Calculated properties

According to r2SCAN+rVV10, the La-Mg-Bi compound La₂MgBi₅ in Cmmm has an ε_1 at 633 nm of -5.9 and an imaginary part of the dielectric constant at a wavelength of 633 nm of 22.

According to r2SCAN meta-GGA, the La-Zr-Cu compound LaZr₂Cu in P4mm has an ε_1 at 633 nm of -7.8 and an imaginary part of the dielectric constant at a wavelength of 633 nm of 22.